We ran r²SCAN on Ni₈Mn [I4/mmm, no. 139] and found that its main component Vzz of the EFG tensor at Mn is -0.07 ×10²¹ V/m², its η of the EFG at Mn is 0.00, its abs(CQ) for Mn is 0.541 MHz and its max. NQR freq. (Mn) is 0.162 MHz.

We ran r²SCAN on Zr2InS [R3m] and found that its R(450 nm) is 52 %, its R(550 nm) is 55 %, its R(633 nm) is 55 % and its R(650 nm) is 55 %.